Computed values

PBEsol run on Fe5Ga3 (space group Cmmm, no. 65) finished: V/N = 11.5 Å³/atom
PET-OMat-S (machine-learned potential) run on In3BSbAs3 (space group R3m, no. 160) finished: V/N = 26.8 Å³/atom